We ran r2SCAN+rVV10 on Dy2CdTe4 [Fd-3m] (at 300 K) and found that its ω at 50% κph accumulation (100 nm grains) is 27 cm⁻¹ and its ω at 90% κph accumulation (100 nm grains) is 86 cm⁻¹.

Experiment gives Sc2S3 (Fddd) a band gap of 2.78 eV. When Sc2S3 [C2/c] is calculated with optB86b-vdW, the computed band gap is 1.00 eV.

When C26H24Cl6N2O2Pt [P-1] is calculated with r2SCAN+rVV10, the E_coh with spin-orbit coupling is 4.91 eV per atom.

When Sn4PbSe5 [I4/m] is calculated with PET-OMat-S (machine-learned potential) (remark: without LO-TO splitting), the highest-frequency Γ mode without LO–TO splitting is 124 cm⁻¹.

We ran r2SCAN+rVV10 with HSE06 band edges on 1L-indium monoselenide/1L-hafnium disulfide and found that its conduction band offset of InSe with respect to HfS2 is 0.771 eV.

When BaBiO(BO3) [C2/m] is calculated with r2SCAN meta-GGA, the ε_inf is 3.81, the ionic contribution to the dielectric constant is 12.9, the optical index n is 1.95, the n_max − n_min is 0.218, the R (below Eg) is 0.104 and the electronic part of the polarisability (αel) is 12.7 Å³ per formula unit.

When Fe7Te2I10 [C2/m] is calculated with r2SCAN+U+rVV10, the formation energy from the elements is -0.25 eV per atom.

When TiGeO4 [P2/c] is calculated with r2SCAN meta-GGA, the lowest q = 0 optical phonon frequency ν_opt (minus sign if imaginary) is 166.2 cm⁻¹, the average lattice thermal conductivity at room temperature is 10.35 W/(m K) and the κl,avg (300 K, no isotope scattering) is 10.46 W/(m K).